DFT results

compound & symmetry & method & result \\
\hline
C$_4$H$_8$N$_{10}$O$_6$ & P-1 & r2SCAN+SOC & spin splitting of the valence band 0.00 meV; k-linear spin-splitting coefficient of the valence band 0.00 eV Å; conduction band spin-splitting energy 0.00 meV; linear spin-splitting coefficient of the conduction band 0.00 eV Å \\
Br3 Ga2 Na1 & I4/mmm & r2SCAN+SOC & spin splitting of the valence band 0.00 meV; k-linear spin-splitting coefficient of the valence band 0.00 eV Å; conduction band spin-splitting energy 0.00 meV; linear spin-splitting coefficient of the conduction band 0.00 eV Å \\
Au1 Ge1 P1 & R3m & r2SCAN+SOC & spin splitting of the valence band 0.00 meV; conduction band spin-splitting energy 5 meV \\
C$_{12}$H$_{16}$N$_6$O$_6$ & P2$_1$/c & r2SCAN+SOC & spin splitting of the valence band 0.00 meV; k-linear spin-splitting coefficient of the valence band 0.00 eV Å; conduction band spin-splitting energy 0.00 meV; linear spin-splitting coefficient of the conduction band 0.00 eV Å \\
C$_{18}$H$_{20}$O$_2$ & P-1 & r2SCAN+SOC & spin splitting of the valence band 0.00 meV; k-linear spin-splitting coefficient of the valence band 0.00 eV Å; conduction band spin-splitting energy 0.00 meV; linear spin-splitting coefficient of the conduction band 0.00 eV Å \\
C$_{16}$H$_{10}$N$_2$O$_3$ & P-1 & r2SCAN+SOC & spin splitting of the valence band 0.00 meV; k-linear spin-splitting coefficient of the valence band 0.00 eV Å; conduction band spin-splitting energy 0.00 meV; linear spin-splitting coefficient of the conduction band 0.00 eV Å \\
C$_{22}$H$_{16}$Cd$_2$N$_6$O$_8$ & P-1 & r2SCAN+SOC & spin splitting of the valence band 0.00 meV; k-linear spin-splitting coefficient of the valence band 0.00 eV Å; conduction band spin-splitting energy 0.00 meV; linear spin-splitting coefficient of the conduction band 0.00 eV Å \\
C$_6$H$_9$N$_5$O$_4$ & P-1 & r2SCAN+SOC & spin splitting of the valence band 0.00 meV; k-linear spin-splitting coefficient of the valence band 0.00 eV Å; conduction band spin-splitting energy 0.00 meV; linear spin-splitting coefficient of the conduction band 0.00 eV Å \\
K2UOS3 & Immm & r2SCAN+SOC & spin splitting of the valence band 0.00 meV; k-linear spin-splitting coefficient of the valence band 0.00 eV Å; conduction band spin-splitting energy 0.00 meV; linear spin-splitting coefficient of the conduction band 0.00 eV Å \\
Au1 Br2 Cs1 I2 & P2$_1$/c & r2SCAN+SOC & spin splitting of the valence band 0.00 meV; k-linear spin-splitting coefficient of the valence band 0.00 eV Å; conduction band spin-splitting energy 0.00 meV; linear spin-splitting coefficient of the conduction band 0.00 eV Å \\
Bi1 I5 O15 Rb2 & Aem2 & r2SCAN+SOC & spin splitting of the valence band 0.00 meV; conduction band spin-splitting energy 46 meV; linear spin-splitting coefficient of the conduction band 0.26 eV Å \\
Ag1 F4 K2 Rb1 & Cmcm & r2SCAN+SOC & spin splitting of the valence band 0.00 meV; k-linear spin-splitting coefficient of the valence band 0.00 eV Å; conduction band spin-splitting energy 0.00 meV; linear spin-splitting coefficient of the conduction band 0.00 eV Å \\
Al1 B4 Bi1 Ga2 O12 & C2 & r2SCAN+SOC & spin splitting of the valence band 2 meV; conduction band spin-splitting energy 280 meV \\
Bi1 O8 Ta1 Ti2 & C2/m & r2SCAN+SOC & spin splitting of the valence band 0.00 meV; k-linear spin-splitting coefficient of the valence band 0.00 eV Å; conduction band spin-splitting energy 0.00 meV; linear spin-splitting coefficient of the conduction band 0.00 eV Å \\
Ac1 Np1 O5 & Immm & r2SCAN+SOC & spin splitting of the valence band 0.00 meV; k-linear spin-splitting coefficient of the valence band 0.00 eV Å; conduction band spin-splitting energy 0.00 meV; linear spin-splitting coefficient of the conduction band 0.00 eV Å \\
C$_{11}$H$_{10}$O$_4$ & P-1 & r2SCAN+SOC & spin splitting of the valence band 0.00 meV; k-linear spin-splitting coefficient of the valence band 0.00 eV Å; conduction band spin-splitting energy 0.00 meV; linear spin-splitting coefficient of the conduction band 0.00 eV Å \\